Rb2WSe4 [#62] by r2SCAN+rVV10 → energy above the convex hull 0.0 meV atom⁻¹, cohesion energy 3.96 eV per atom, theoretical density 4.83 g/cc, formation energy E_f calculated with spin–orbit coupling (SOC) -0.975 eV per atom